formula	symmetry	case	theory	density of states within about 0.4 eV of the Fermi level [states/eV per atom]	spin polarisation near the Fermi level [%]	largest spin moment on one atom [μB]
MnFe2Pd2Ni7	Pmm2, orthorhombic	(001)-plane biaxial strain: -1.5%	vdW-DF	0.807	-42.56	3.408